Calculated properties

Q: What does DFT (r2SCAN) give for BaAg2Au (space group R3m)?
A: The unscreened Drude plasma energy is 4.09 eV, the unscreened plasma energy (minimum over polarisation directions) is 2.42 eV, the lowest bulk plasmon energy is 7.09 eV, the plasmonic FOM (−Re ε/Im ε) at 633 nm is 0.80, the solar absorptance αs (opaque) is 41 % and the daylight transmittance of a 10 nm film is 47 %.

Q: What does DFT (r2SCAN) give for Sr3Pd2Zn2P4 (space group P-3m1)?
A: The interband contribution to ε2 at 0.5 eV is 0.31, the interband contribution to ε2 at 0.75 eV is 2.8, the interband contribution to ε2 at 1 eV is 13, the interband contribution to ε2 at 1.25 eV is 3.8, the interband contribution to ε2 at 1.5 eV is 1.6 and the interband contribution to ε2 at 2 eV is 6.2.

Q: What does DFT (r2SCAN) give for Sr₃CdIrO₆ (space group R3̄c) (remark: may be too low, without LO-TO splitting)?
A: The phonon cutoff frequency is 610 cm-1.

Task: estimate the DFT (r2SCAN) result for SrCu₂GeSi (space group I4mm).
Answer: number of electrons in occupied 3d states per Cu atom 9.7, normalized first moment of the occupied Cu 3d projected density of states about EF -3.35 eV, number of electrons in occupied 4s states per Ge atom 1.6, normalized first moment of the occupied Ge 4s projected density of states about EF -8.67 eV, number of electrons in occupied 4p states per Ge atom 3.5 and normalized first moment of the occupied Ge 4p projected density of states about EF -2.80 eV